Simulation summary

[DFT-PBE] Zr2Hf2Ba4S11O (#139): unit cell volume = 989.4 Å³, number of atoms in the cell = 40
[DFT (r2SCAN)] SnSr35Ba18O54 (#1): unit cell volume = 2000 Å³, number of atoms in the cell = 108, volume per atom = 18.52 Å³
[vdW-DF-cx] PtHfTe4 (#12): cell volume (12 atoms) = 333.9 Å³
[PET-OMat-S (machine-learned potential)] CoAuK2O4 (#6): volume of the unit cell = 157.8 Å³, number of formula units Z = 1
[SevenNet-0 (machine-learned potential)] VZr6Te2 (#189): unit cell volume (Z = 1) = 202.2 Å³
[DFT-PBEsol] In5GaN5Sb (P3m1): unit cell volume = 205.0 Å³, number of atoms in the cell = 12
[hybrid DFT (HSE06)] Mo2TaHfC4 (#65): unit cell volume (Z = 2) = 173.7 Å³
[DFT-PBEsol] rock-salt GdN: cell volume V (8 atoms) = 119.4 Å³
[DFT-PBEsol] AgHg2AlSe2S2 (Cm): unit cell volume = 392.2 Å³, number of atoms in the cell = 16
[DFT-PBEsol] hexagonal LiO (#194): cell volume V (8 atoms) = 63.97 Å³, volume per atom = 7.996 Å³
[DFT-PBEsol] NbScCaBaO6 (#216): conventional cell volume (40 atoms) = 529.2 Å³, volume per atom = 13.23 Å³
[DFT (LDA)] Zn3HgS2Se2 (#25): unit-cell volume = 173.0 Å³, number of formula units Z = 1
[r²SCAN+rVV10] TlMoOCl4 (#5): unit cell volume (Z = 2) = 329.5 Å³
[r²SCAN+rVV10] Y3SiTe6 (P-1): unit cell volume = 678.6 Å³, number of atoms in the cell = 20
[hybrid DFT (HSE06)] Li2Ca2Sc3Ni4Zn3Sb7 (I-4m2): unit cell volume (42 atoms) = 856.4 Å³
[DFT (LDA)] wolframite-type ScTaO4 (P2/c): cell volume (Z = 2) = 134.2 Å³, volume per atom = 11.19 Å³
[DFT-PBEsol] ZrGeO4 (Pmmm): unit cell volume = 135.1 Å³, number of atoms in the cell = 12
[HSEsol] BaV2O6·H2O (#19): cell volume V = 640.8 Å³, number of atoms in the cell = 48
[PBE+U] orthoferrite FeTbO3: unit cell volume (Z = 4) = 233.4 Å³, volume per atom = 11.67 Å³
[DFT-PBEsol] ordered Ga0.75In0.25As0.75Sb0.25 (#8): volume of the conventional unit cell (16 atoms) = 408.9 Å³
[DFT-PBE] ordered Ta0.5Nb0.5C (#166): unit-cell volume (hexagonal axes, 12 atoms) = 135.0 Å³, volume per atom = 11.25 Å³
[DFT (r2SCAN)] ZnPd6Sb (#123): unit cell volume = 122.9 Å³, number of atoms in the cell = 8
[r²SCAN+rVV10] La9As5O5 (#85): unit-cell volume = 931.0 Å³, number of atoms in the cell = 38, volume per atom = 24.50 Å³
[r²SCAN+U] Gd2Ti2O7 (Fd-3m): conventional cell volume (Z = 8) = 1057 Å³